DFT results

| Compound | Space group | Method | Result |
|---|---|---|---|
| CsRbO | P21/c | r²SCAN+rVV10 | cell volume (12 atoms) 314.5 Å³ |
| TlI | Fm-3m | PBE+SOC | cell volume 358.6 Å³; number of formula units Z 4 |
| BaSi2 | P6/mmm | r²SCAN+rVV10 | cell volume 74.61 Å³; number of atoms in the cell 3 |
| ordered Sn0.5Ge0.25Si0.25 | R3m | PET-OMAD-S (machine-learned potential) | cell volume (hexagonal axes, 12 atoms) 331.3 Å³ |
| Bi2Sb2STe5 | C2/m | MACE-MPA-0+D3(BJ) (machine-learned potential) | cell volume 631.9 Å³; number of formula units Z 2 |
| Cu2BiSb | P-6m2 | PET-OMAD-S (machine-learned potential) | cell volume (Z = 1) 79.07 Å³ |
| Ti2FeIr | P4/mmm | r2SCAN meta-GGA | cell volume (Z = 1) 56.28 Å³ |
| Pd5GaAl2 | I4/mmm | r2SCAN meta-GGA | cell volume 230.9 Å³; number of formula units Z 2; volume per atom 14.43 Å³ |
| RhTaO4 | Pna21 | r2SCAN meta-GGA | cell volume (Z = 8) 529.9 Å³ |
| LuRuO4 | Cm | r2SCAN meta-GGA | cell volume (24 atoms) 283.4 Å³; volume per atom 11.81 Å³ |
| Fr2NaScBr6 | Fm-3m | r²SCAN+rVV10 | cell volume (Z = 4) 1345 Å³ |
| Ba3Ir(CN)3 | P63/m | r2SCAN meta-GGA | cell volume 431.0 Å³; number of atoms in the cell 20 |
| Mo3Cr2C2N3 | I4mm | PET-OMat-S (machine-learned potential) | cell volume 196.8 Å³; number of formula units Z 2 |
| pyrochlore Cd2Ta2O7 | - | r2SCAN meta-GGA | cell volume 1129 Å³; number of formula units Z 8 |
| LaCrAs2 | P4/nmm | DFT (PBE) | cell volume (8 atoms) 172.6 Å³ |
| Hg2ZnSe2Te | I-4m2 | HSE06 hybrid DFT | cell volume (Z = 2) 348.1 Å³ |